DFT results

1. TaRuCo2 (I4/mmm): MACE-MPA-0 (machine-learned potential) cell volume per atom 13.1 Å³/atom
2. SrCu2O2 (I41/amd), (100) plane strained biaxially by +1.5%: DFT (r2SCAN) cell volume per atom 14.9 Å³/atom
3. AlTiO3 (C2): r²SCAN+U modulus of rigidity 105 GPa, Young modulus 272 GPa
4. NbNiRuZn (F-43m): DFT (r2SCAN) imaginary dielectric function ε_2 (interband only) at 3 eV 24, imaginary dielectric function ε_2 (interband only) at 5 eV 8.2
5. InCrF4 (C2/c), temp. 300 K: r²SCAN+U third- to second-order force ratio F_3/F_2 in percent at classical thermal displacements 20, percent 4-phonon contribution to τ⁻¹ of heat-carrying phonons 22, wave-like tunneling share of κ_L in percent 23
6. Sc2Fe3Si (P63/mmc), Va_Si^0, μ_Si at the Si-rich limit: DFT (r2SCAN) formation energy before geometry optimization 4.16 eV, change in net magnetic moment 0.0 Bohr magnetons
7. TaNbO5 (Cc), temp. 600 K: DFT (r2SCAN) lattice thermal conductivity 1.9 W/mK, κ_lat without phonon-isotope scattering 1.9 W/mK, lattice contribution to the thermal conductivity with 100 nm grains 1.8 W/mK, lattice component of thermal diffusivity 0.65 mm²/s, C_V per unit volume 2.91 MJ/(m³ K), heat-capacity-weighted anharmonic linewidth (% of frequency) 7.9
8. TiPdAs (Pnma): DFT (r2SCAN) electron occupation of the 3d subshell per titanium atom 2.9, mean energy of the filled titanium 3d states measured from the Fermi level -2.18 eV, electron occupation of the 4d subshell per palladium atom 9.2, mean energy of the filled palladium 4d states measured from the Fermi level -4.13 eV, electron occupation of the 4s subshell per arsenic atom 1.5, mean energy of the filled arsenic 4s states measured from the Fermi level -12.74 eV
9. gamma-Nb4N3: DFT (r2SCAN) average linear thermal expansion coefficient at 300 K 7.0 10⁻⁶/K, average linear CTE (300–1000 K) 8.1 10⁻⁶/K, fully quasi-harmonic thermal expansion coefficient at 300 K 7.3 10⁻⁶/K, electronic component α_e of the coefficient of thermal expansion 0.1 10⁻⁶/K, thermodynamic Gruneisen parameter (300 K) 2.19, thermal pressure coefficient at 300 K 6.1 MPa/K
10. Ag3HfF7 (Cm), +2.4% uniaxial strain along [100], other dimensions held: hybrid DFT (HSE06) calculated direct gap E_g,dir 3.556 eV
11. Mg3(AsO4)2 (P21/c): DFT (r2SCAN) r.m.s. amplitude of vibration of magnesium parallel to the a axis at 298 K 0.082 Å, r.m.s. amplitude of vibration of magnesium parallel to the b axis at 298 K 0.078 Å, rms thermal displacement of Mg atoms parallel to c at 298 K 0.086 Å, r.m.s. amplitude of vibration of arsenic parallel to the a axis at 298 K 0.066 Å, r.m.s. amplitude of vibration of arsenic parallel to the b axis at 298 K 0.072 Å, rms thermal displacement of As atoms parallel to c at 298 K 0.075 Å
12. Co2Mn0.25Hf0.75Sn (Fm-3m), random alloy: DFT (r2SCAN) ΔH_f -0.31 eV per atom
13. Rh2O3 (Pbcn): DFT (r2SCAN) energy above hull (E_hull) 0.0 meV per atom, E_coh 4.77 eV per atom, crystallographic density D_x 8.31 g cm⁻³ [measured: density = 8.36 g/cm³ (II, orthorhombic Pbna, 298 K, X-ray density)]
14. NiAgBi4 (P4/mmm): DFT (r2SCAN) cell volume per atom 26.7 Å³/atom
15. Sc3GaN (Pm-3m): DFT (r2SCAN) phonon free energy at 50 K 48 meV per atom, phonon free energy at 100 K 47 meV per atom, phonon free energy at 200 K 34 meV per atom, phonon free energy at 298 K 13 meV per atom, phonon free energy at 600 K -91 meV per atom, phonon free energy at 1000 K -288 meV per atom
16. FeNi3S4 (P-43m), (001) plane strained biaxially by +1%: DFT (r2SCAN) magnetization M 0.04 μB per atom